{"compound": "CePtSn", "space_group": "Pnma", "method": "r2SCAN", "formation energy [eV per atom]": -1.12}
{"compound": "4H-silicon carbide", "space_group": "P63mc", "method": "PBEsol", "lowest q = 0 optical phonon frequency ν_opt (minus sign if imaginary) [cm^-1]": 187.8, "average κ_L at 300 K [W/m-K]": 414.7, "κ_L (⊥ c, 300 K) [W/m-K]": 443.3, "c-axis lattice thermal conductivity at 300 K [W/m-K]": 357.4, "lattice thermal conductivity (κ_xx + κ_yy + κ_zz)/3 at 300 K with one isotope per element [W/m-K]": 467.6, "measured": "thermal conductivity = 4.9 W/(cm K) (4H, very high purity, lightly n-type), thermal conductivity = 4.8 W/(cm K) (4H, single crystal, 5e+15 carriers per cm³, in the basal plane, 298 K, n-type, steady-state temperature difference), thermal conductivity = 324 W/(m K) (4H, single crystal, along c, 300 K, semi-insulating)"}
{"compound": "Ba2Pt6GaSi", "space_group": "R-3m", "method": "r2SCAN", "remark": "metallic, and in good metals electrons carry most of the heat", "Pugh's ductility index (B/G)": 3.85, "longitudinal sound velocity v_L [km/s]": 3.63, "transverse sound velocity [km/s]": 1.59, "average sound speed v_avg [km/s]": 1.80, "θ_Debye [K]": 193, "amorphous limit of the lattice thermal conductivity [W/m-K]": 0.49}
{"compound": "Ca3Se2Te", "space_group": "P-3m1", "system": "at 3 GPa", "method": "r2SCAN", "theoretical direct gap E_g,dir [eV]": 2.667}
{"compound": "Ba2NiRh", "space_group": "R3m", "method": "r2SCAN+rVV10", "magnetisation μ_0M [T]": 0.058, "degree of spin polarisation at the Fermi energy [%]": 44}
{"compound": "Li4Be3(PO4)3I", "space_group": "P-43n", "method": "r2SCAN", "formation energy [eV per atom]": -2.62}
{"compound": "Ir2Zn", "space_group": "C2/m", "method": "r2SCAN", "number of electrons in occupied 5d states per Ir atom": 8.1, "E_F-referenced center of mass of the occupied Ir 5d partial DOS [eV]": -3.54, "number of electrons in occupied 3d states per Zn atom": 10, "E_F-referenced center of mass of the occupied Zn 3d partial DOS [eV]": -7.46}
{"compound": "gray arsenic", "method": "r2SCAN+rVV10", "pressure coefficient dω/dp of the highest optical phonon [cm-1/GPa]": -5.9, "mode gamma of the highest-energy phonon": -0.62, "minimum Grüneisen coefficient of vibrational modes with wavenumbers of at least 50 cm-1": -1.65, "K [GPa]": 28, "measured": "bulk modulus = 59 GPa"}
{"compound": "olivine-type Mn2SiS4", "space_group": "Pnma", "method": "r2SCAN and HSE06", "electronic contribution to the dielectric constant": 5.65, "phonon contribution to the static permittivity": 6.20, "refr. index": 2.38, "optical birefringence": 0.105, "sub-bandgap reflectance": 0.166, "electronic dipole polarizability [Å³ per formula unit]": 20.0}
{"compound": "ScNi2(100) (Fd-3m) on top of Co2Si(001) (Pnma)", "method": "r2SCAN+rVV10", "ideal work of separation [J m-2]": 4.01, "minimum atom–atom distance between film and substrate [Å]": 2.30, "work function of ScNi2 minus that of Co2Si [eV]": -1.43}
{"compound": "LiBaAs", "space_group": "P-6m2", "system": "magnesium-on-lithium substitution", "method": "r2SCAN+rVV10 with HSE06 band edges", "PL band width W(300 K) for hole capture by the 0 state [eV]": 0.35}
{"compound": "zinc-blende ZnSe", "space_group": "F-43m", "system": "Li on Zn's site next to Li on Zn's site", "method": "HSE06", "remark": "shallow levels aren't counted", "most positive stable net charge [e]": 0, "lowest stable net charge [e]": -2}
{"compound": "BaPtAgSn2", "space_group": "P4/nmm", "method": "r2SCAN", "spectral reflectance R(λ) at 450 nm [%]": 41, "spectral reflectance R(λ) at 550 nm [%]": 58, "spectral reflectance R(λ) at 633 nm [%]": 61, "spectral reflectance R(λ) at 650 nm [%]": 61}
{"compound": "TiTaBi", "space_group": "P4/nmm", "method": "r2SCAN+rVV10", "resistivity–mean free path product along the worst axis [×10⁻¹⁶ Ω m²]": 149}
{"compound": "LiAm3TaO6", "space_group": "R-3c", "method": "r2SCAN", "total magnetic moment per atom [Bohr magnetons per atom]": 0.00}
{"compound": "Hf3FeCo8", "space_group": "R3m", "method": "r2SCAN", "magnetisation μ_0M [T]": 0.95, "degree of spin polarisation at the Fermi energy [%]": -32}
{"compound": "LaNiAsO6", "space_group": "P6322", "method": "r2SCAN", "formation energy [eV per atom]": -2.00}
{"compound": "ZrPd6In", "space_group": "P4/mmm", "method": "r2SCAN", "bulk modulus B [GPa]": 171}
{"compound": "Al5Ga3P4As4", "space_group": "Cm", "method": "PET-MAD-S 1.6 (machine-learned potential)", "volume [Å³ per atom]": 22.1}
{"compound": "Na4Ag2SbP", "space_group": "Amm2", "method": "r2SCAN", "E_above_hull [meV/atom]": 11, "cohesive energy of the solid [eV per atom]": 2.43, "volumetric mass density [g/cm3]": 4.00, "E_form (SOC) [eV per atom]": -0.431}
{"compound": "Ba3HfZr2O9", "space_group": "P-3m1", "system": "at 300 K", "method": "r2SCAN", "median mean free path of heat-carrying phonons [nm]": 4.7, "median group speed of heat-conducting phonon modes [km/s]": 3.1, "median phonon lifetime (heat-carrying modes) [ps]": 2.2}
{"compound": "antimony(III) telluride(10-1)", "space_group": "C2/m", "system": "top layer Te, then Sb, from the bulk band edges", "method": "r2SCAN+rVV10", "VBM depth below vacuum [eV]": 4.60}
{"compound": "CaYAuSeTe2", "space_group": "Cmcm", "system": "mercury-on-gold substitution, 1 in 6", "method": "r2SCAN+rVV10", "ΔE_sub [eV]": 1.04}
{"compound": "MgCdHg2Se4", "space_group": "Amm2", "method": "HSE06", "theoretical E_g [eV]": 1.04}
{"compound": "K2Cd2Te3", "space_group": "C2/c", "method": "r2SCAN+rVV10", "total magnetic moment per atom [Bohr magnetons per atom]": 0.00}
{"compound": "ErCo6Ge6", "space_group": "P6/mmm", "method": "r2SCAN", "number of electrons in occupied 5d states per Er atom": 2.5, "E_F-referenced center of mass of the occupied Er 5d partial DOS [eV]": -4.00, "number of electrons in occupied 3d states per Co atom": 8.0, "E_F-referenced center of mass of the occupied Co 3d partial DOS [eV]": -1.94, "number of electrons in occupied 4s states per Ge atom": 1.4, "E_F-referenced center of mass of the occupied Ge 4s partial DOS [eV]": -9.35}
{"compound": "Cs2PoI6", "space_group": "I4/m", "system": "+4.5% biaxial strain in the (001) plane", "method": "PBEsol", "elastic strain energy [meV/atom]": 5.385, "average in-plane normal stress (+ tensile, − compressive) [GPa]": 0.393}
{"compound": "Sr2ZnAs2", "space_group": "Ibam", "method": "r2SCAN+rVV10", "average self-force constant of Sr [N/m]": 69, "average self-force constant of Zn [N/m]": 92, "average self-force constant of As [N/m]": 90}
{"compound": "CoPtBe2", "space_group": "Fm-3m", "method": "r2SCAN", "density of states at the Fermi energy including spin-orbit interaction [per eV per atom]": 0.22, "E_coh (SOC) [eV per atom]": 4.90}
{"compound": "Mg2Pt9Sn", "space_group": "P4/mmm", "method": "r2SCAN", "number of electrons in occupied 5d states per Pt atom": 9.0, "E_F-referenced center of mass of the occupied Pt 5d partial DOS [eV]": -3.30, "number of electrons in occupied 5s states per Sn atom": 1.5, "E_F-referenced center of mass of the occupied Sn 5s partial DOS [eV]": -7.75, "number of electrons in occupied 5p states per Sn atom": 2.5, "E_F-referenced center of mass of the occupied Sn 5p partial DOS [eV]": -5.19}
{"compound": "Ba5Er2Al2ZrO13", "space_group": "P63/mmc", "method": "r2SCAN shifted to the HSE06 gap", "RI (long-wavelength limit)": 1.86, "electronic contribution to the dielectric constant": 3.47, "optical constant n at 589 nm": 1.90, "long-wavelength birefringence": 0.032, "birefringence at 589 nm": 0.035, "constringence": 38}
{"compound": "sodium tetrasulfide", "space_group": "I-42d", "system": "at 300 K", "method": "r2SCAN", "lattice contribution to the thermal conductivity [W/m-K]": 0.63, "κ_lat without phonon-isotope scattering [W/m-K]": 0.63, "κ_lat (grain size 100 nm) [W/m-K]": 0.58, "lattice heat diffusivity [mm²/s]": 0.38, "ρc_v [MJ/(m³ K)]": 1.67, "heat-capacity-weighted anharmonic linewidth-to-frequency ratio in percent": 7.1}